Within sX-LDA, A15 Nb3Pt (Pm-3n) is found to have a unit cell volume (8 atoms) of 134.0 Å³.
Within DFT-PBEsol, W₅B₂₁ (No. 176) is found to have a unit cell volume of 438.4 Å³, a number of atoms in the cell of 52 and a volume per atom of 8.430 Å³.
Ga₁₀NiPr₃ (No. 47) was studied in DFT-r2SCAN, where its unit cell volume (Z = 1) equals 277.5 Å³.
HgTlCl₃ (No. 62) was studied in DFT-r2SCAN, where its unit cell volume (20 atoms) equals 572.0 Å³ and its volume per atom equals 28.60 Å³.